Computed values

| Crystal | Space group | Theory | Remark | Direct absorption onset at α = 1 μm⁻¹ [eV] | Computed absorption threshold measured from the band-gap energy [eV] | Direct absorption onset at α = 10 μm⁻¹ [eV] | Absorption coefficient at 589 nm from direct transitions [per μm] | Ideal solar cell efficiency for a 0.5 μm thick absorber with direct absorption only [%] |
|---|---|---|---|---|---|---|---|---|
| NaHoWO4(SeO4) | I-4 | r2SCAN shifted to the HSE06 gap | 4f levels left out | 6.03 | 0.01 | 6.13 | 0.00 | 0.0 |